Simulation summary

r2SCAN+rVV10 predicts that sodium thallium indium iodide (NaTl2In3I6) in C2/m, no. 12 has a number of electrons in occupied 5p states per I atom of 5.3 and an iodine 5p band centre (filled states only, valence band top at zero) of -2.06 eV.
r²SCAN predicts that intermetallic LaY3Sc in C2/c, no. 15 has a number of electrons in occupied 3d states per Sc atom of 1.7 and a centre of gravity of the occupied Sc 3d states with respect to the Fermi energy of -0.79 eV.